DFT results

Sr4AlBi4 (space group P42/nmc) | r2SCAN+rVV10 | ε″ (interband, 3 eV): 11 | ε″ (interband, 5 eV): 8.3
Mg6GaSi2 (space group Immm) | r²SCAN | free-carrier plasma energy without interband screening: 4.42 eV | minimum unscreened ħω_p over polarizations: 3.72 eV | lowest plasmon energy ħω_pl: 13.33 eV | plasmonic quality factor −ε1/ε2 at 633 nm: 0.47 | percentage of solar radiation absorbed by an opaque slab: 30 % | light transmittance τv of a 10 nm layer: 16 %